First-principles data

- BaLi$_2$GeSe$_2$S$_2$ (C2): DFT (r2SCAN) band gap E$_g$ neglecting spin-orbit coupling (r2SCAN) 2.08 eV
- CsRbPdF4 (Pmmm): DFT (r2SCAN) band gap E$_g$ neglecting spin-orbit coupling (r2SCAN) 2.20 eV
- Cs2AgLuF6 (Fm-3m): DFT (r2SCAN) band gap E$_g$ neglecting spin-orbit coupling (r2SCAN) 3.82 eV
- AuCuCs$_4$As$_2$ (C2/m): DFT (r2SCAN) band gap E$_g$ neglecting spin-orbit coupling (r2SCAN) 1.06 eV
- InRa$_2$SbO$_6$ (Fm$\bar{3}$m): DFT (r2SCAN) band gap E$_g$ neglecting spin-orbit coupling (r2SCAN) 1.23 eV
- Ga$_2$Ge$_2$O$_7$ (P2$_1$/c): DFT (r2SCAN) band gap E$_g$ neglecting spin-orbit coupling (r2SCAN) 3.36 eV
- PbBa$_5$S$_6$ (C2/m): DFT (r2SCAN) band gap E$_g$ neglecting spin-orbit coupling (r2SCAN) 2.61 eV
- C24H30S2Se4 (P-1): DFT (r2SCAN) band gap E$_g$ neglecting spin-orbit coupling (r2SCAN) 1.13 eV
- Rh$_3$GaNa$_4$S$_8$ (R$\bar{3}$m): DFT (r2SCAN) band gap E$_g$ neglecting spin-orbit coupling (r2SCAN) 1.28 eV
- CaTlRbCl$_6$ (P312): DFT (r2SCAN) band gap E$_g$ neglecting spin-orbit coupling (r2SCAN) 2.96 eV
- SnAu$_2$BaSeS$_3$ (P1): DFT (r2SCAN) band gap E$_g$ neglecting spin-orbit coupling (r2SCAN) 1.02 eV